{"compound": "trigonal AuGeBi", "space_group": "P3m1", "method": "HSE06", "lowest zone-centre optic mode frequency (negative when imaginary) [cm⁻¹]": 74.95}
{"compound": "trigonal Ga3CuNi2", "space_group": "P-3m1", "system": "in the Ni2CuAl3 lattice", "method": "PET-OMat-S (machine-learned potential)", "lowest zone-centre optic mode frequency (negative when imaginary) [cm⁻¹]": 91.42}
{"compound": "monoclinic ordered CaGa1.5Al0.5", "space_group": "Cm", "method": "MACE-MPA-0 (machine-learned potential)", "lowest zone-centre optic mode frequency (negative when imaginary) [cm⁻¹]": 88.70}
{"compound": "tetragonal AlNaSiSe4", "space_group": "I-4", "method": "PET-OMat-S (machine-learned potential)", "lowest zone-centre optic mode frequency (negative when imaginary) [cm⁻¹]": 56.09}
{"compound": "rhombohedral NbSc2LiO6", "space_group": "R3", "method": "MACE-MPA-0 (machine-learned potential)", "lowest zone-centre optic mode frequency (negative when imaginary) [cm⁻¹]": 133.3}
{"compound": "chalcopyrite silver aluminium diselenide", "method": "HSE06", "lowest zone-centre optic mode frequency (negative when imaginary) [cm⁻¹]": 33.27}
{"compound": "cubic TiHfScKO6", "space_group": "F-43m", "method": "MACE-MPA-0 (machine-learned potential)", "lowest zone-centre optic mode frequency (negative when imaginary) [cm⁻¹]": -329.3}
{"compound": "alpha-quartz silicon(IV) oxide", "space_group": "P3221", "system": "pressure: 8 GPa", "observed": "SiO2 (low-quartz, P3121) at ambient pressure: thermal conductivity 7.6 W/(m K) (298 K, average over crystal directions); SiO2 (quartz, P3121) at ambient pressure: thermal conductivity 6.19 W/(m K) (in the basal plane, 323 K); SiO2 (α-quartz, P3121) at ambient pressure: thermal conductivity 10.4 W/(m K) (single crystal, along c, 300 K)", "method": "r2SCAN", "lowest zone-centre optic mode frequency (negative when imaginary) [cm⁻¹]": 154.1, "direction-averaged lattice contribution to the thermal conductivity at 300 K [W/mK]": 14.77, "in-plane (⊥ c) lattice thermal conductivity at 300 K [W/mK]": 10.10, "lattice thermal conductivity in the c direction at 300 K [W/mK]": 24.12, "isotopically pure lattice thermal conductivity κ_pure at 300 K, averaged over x, y and z [W/mK]": 14.83}
{"compound": "rhombohedral SnMgPb3Te5", "space_group": "R3m", "method": "PBEsol", "lowest zone-centre optic mode frequency (negative when imaginary) [cm⁻¹]": 33.45}
{"compound": "tetragonal Mn2CoFe3", "space_group": "P4/mmm", "system": "pressure: 10 GPa", "method": "MEAM (force field)", "lowest zone-centre optic mode frequency (negative when imaginary) [cm⁻¹]": 81.57}
{"compound": "tetragonal HgPdTi4", "space_group": "P4/mmm", "system": "in the Zr4PdHg lattice", "method": "r2SCAN", "lowest zone-centre optic mode frequency (negative when imaginary) [cm⁻¹]": 33.62}
{"compound": "monoclinic ZrHfS2Se2", "space_group": "Cm", "system": "under uniaxial strain of +3% in the [010] direction", "method": "PET-MAD-S 1.6+D3(BJ) (machine-learned potential)", "lowest zone-centre optic mode frequency (negative when imaginary) [cm⁻¹]": 61.12}